In(NH3)(NH2)F2 (No. 14), holes by HSE06 with spin–orbit coupling → Seebeck coefficient (1e+18 cm⁻³ doping, 300 K) 664 μV/K, Seebeck coefficient (1e+19 cm⁻³ doping, 300 K) 466 μV/K, Seebeck coefficient (1e+20 cm⁻³ doping, 300 K) 270 μV/K, Seebeck coefficient (1e+21 cm⁻³ doping, 300 K) 88 μV/K
Zn(IO3)2 (No. 4), CB electrons by HSE06 with spin–orbit coupling → Seebeck coefficient (1e+18 cm⁻³ doping, 600 K) -730 μV/K, Seebeck coefficient (1e+19 cm⁻³ doping, 600 K) -531 μV/K, Seebeck coefficient (1e+20 cm⁻³ doping, 600 K) -333 μV/K, Seebeck coefficient (1e+21 cm⁻³ doping, 600 K) -137 μV/K
strontium rhodium antimonide SrRh4Sb12 (No. 204) by r2SCAN → single-crystal elastic constant C11 178 GPa, single-crystal elastic constant C12 49.5 GPa, single-crystal elastic constant C44 39.8 GPa
Sc5SbS4 (No. 71) by r2SCAN → resistivity–mean free path product along the worst axis 21.9 ×10⁻¹⁶ Ω m²
MnPd3Co3Pt (P4mm), on the lattice of MnFe3Co3Pt by PBEsol+DMFT → long-time d-shell moment in the paramagnet (maximum over sites) 3.318 μB, largest instantaneous d-shell magnetic moment 3.538 μB
Na3Ca3AlP4 (P63mc) by r2SCAN shifted to the HSE06 gap → RI (long-wavelength limit) 2.56, electronic part of the relative permittivity (εel) 6.55, refractive index n (λ = 589 nm) 2.87, optical birefringence (λ → ∞) 0.016, optical birefringence at 589 nm 0.048, photon energy hν at the 1 per micron onset of direct absorption 2.24 eV
lanthanum titanium vanadium oxide LaTiVO6 (No. 2) by r2SCAN+rVV10 → E_f -3.3 eV per atom
In2VCl2F2 (No. 12) by r2SCAN+U+rVV10 → average spin moment per V atom including induced moments 3 μB
beta-Si3N4 (No. 176), Mg(Si)-Al(Si) associate by r2SCAN → (-/2-) level relative to the valence band maximum 0.66 eV, (2-/3-) level relative to the valence band maximum 1.99 eV
silver zinc telluride AgZnTe2 (No. 122) by r2SCAN+rVV10 → vibrational contribution to the free energy at 50 K 18 meV/atom, vibrational contribution to the free energy at 100 K 10 meV/atom, vibrational contribution to the free energy at 200 K -21 meV/atom, vibrational contribution to the free energy at 298 K -63 meV/atom, vibrational contribution to the free energy at 600 K -237 meV/atom, vibrational contribution to the free energy at 1000 K -527 meV/atom
palladium platinum germanide Pd2PtGe (No. 123) by r2SCAN → resistivity–mean free path product along the worst axis 38.6 ×10⁻¹⁶ Ω m²
ZrRhSi (Pnma), spin-orbit: if heavy by linear response in r2SCAN → electron-phonon coupling strength from r²SCAN with any correction for spin-orbit interaction 0.58
Na7BiMg2HgTeO12 (P2), temperature: 300 by Boltzmann equation in the hybrid HSE06 → HSE06-BTE ⟨κl⟩ at 300 K 2.08 W/m·K, HSE06-BTE phonon thermal conductivity at 300 K, minimised over all directions 1.74 W/m·K, HSE06 Boltzmann-transport lattice thermal conductivity anisotropy (highest/lowest direction) at 300 K 1.40, HSE06-BTE average phonon linewidth normalized by frequency at 300 K 3.34 %, relative coherence contribution to the lattice thermal conductivity at 300 K (BTE, HSE06) 21.24 %
lead aluminum fluoride PbAlF5 (No. 87) by HSE06 → calculated band gap 6.8 eV
strontium calcium tungsten oxide SrCaW2O8 (No. 82) by r2SCAN (remark: without LO-TO splitting) → ω_max(Γ) 932 1/cm
monolayer PbI2/Sn(101) by r2SCAN+rVV10 → ideal work of separation (unrelaxed) 0.231 J m-2, monolayer–substrate separation 3.516 angstrom, work function Φ of the contact 4.152 eV, change in vacuum level upon adsorption of the 2D material -0.098 eV
copper hafnium arsenide Cu2HfAs2 (No. 164) by r2SCAN → DOS within ~0.2 eV of EF 0.124 states/eV per atom
Lu on amorphous ZrO2 by r2SCAN (remark: a learned potential made the glass) → work function Φ of the detached electrode 3.145 eV, work of separation W_sep without relaxation 5.141 J m-2
TaP(001)/ZnSnF6(01-12) junction by r2SCAN+rVV10 → shortest interfacial contact distance 1.91 angstrom, interfacial dipole -1.91 eV
BaYAuTe2Se (Cmcm) by r2SCAN+rVV10 → Te-site Vzz 24.1 ×10²¹ V/m², tellurium electric field gradient (EFG) asymmetry parameter 0.09, Se-site Vzz -12.4 ×10²¹ V/m², selenium electric field gradient (EFG) asymmetry parameter 0.98
barium arsenide BaAs (No. 189) by r2SCAN+rVV10 → Ba 5p orbital occupancy per atom 6.0, barium 5p band centre (filled states only, valence band top at zero) -13.15 eV, As 4s orbital occupancy per atom 1.8, arsenic 4s band centre (filled states only, valence band top at zero) -9.49 eV, As 4p orbital occupancy per atom 4.5, arsenic 4p band centre (filled states only, valence band top at zero) -1.50 eV
rubidium barium tantalum oxide RbBaTaO4 (No. 11) by r2SCAN+rVV10 → density of states effective mass for electrons 0.70 m₀, effective density of states at the conduction band edge at 300 K 1.5e+19 per cm³, energy of the next conduction band above the lowest one 1.45 eV, effective mass of a hole (m*h) 14 m₀, DOS effective mass m*_DOS (holes) 13 m₀, valence-band effective DOS at 300 K 1.2e+21 per cm³
NiSeS (No. 198), 300 K by r2SCAN → heat-carrier mean free path (median) 41 nm, median group velocity of heat-carrying phonons 3.0 km/s, τ_median of heat-conducting phonons 12 ps
rubidium silver barium bromide RbAgBaBr4 (No. 11) by r2SCAN+rVV10 → hole effective mass along [010] 0.54 m₀, hole effective mass at 20 degrees from the direction perpendicular to the bc plane 16 m₀, hole mass along an axis tilted 10° from [10−1] 40 m₀
sodium bismuth chromium selenide Na3Bi2CrSe6 (No. 12) by r2SCAN+rVV10 → μ_0M_s 0.12 T
Ta(110)/monoclinic Ga2O3(100) junction by r2SCAN+rVV10 (remark: this method failed a lab check: work of separation) → ideal work of separation 2.25 J m-2
YAl2B5N8 (No. 156) by HSE06+D3(BJ) → DOS within ~0.4 eV of EF 0.084 states/eV per atom
Co4Mn3 (R-3m) by r2SCAN → E_f 0.5 eV per atom
zirconium telluride ZrTe5 (No. 8) by HSE06 → calculated monolayer bandgap Eg 0.77 eV
cubic NbC by MS2 → a 4.467 angstrom; vs experiment: a = 4.47 Å (face centered cubic)
platinum indium phosphide Pt5InP (No. 123) by r2SCAN → shear elastic modulus 65.9 GPa, elastic modulus (E) 180 GPa, Poisson's ratio (μ) 0.37, crystallographic density Dx 16.9 g/cm3, bulk modulus 225 GPa, A^U 1.2
CuS6Br2 (P-1) by HSE06 → calculated band gap 1.5 eV